compound  symmetry  method  result
HfAsS  #71  r2SCAN meta-GGA  second-order elastic constant C11 192 GPa; second-order elastic constant C12 38.4 GPa; second-order elastic constant C13 71.2 GPa; second-order elastic constant C22 311 GPa; second-order elastic constant C23 49.7 GPa; second-order elastic constant C33 208 GPa
Fe₂OF₃  #38  r²SCAN+U  second-order elastic constant C44 21.8 GPa; second-order elastic constant C55 32.3 GPa; second-order elastic constant C66 59.7 GPa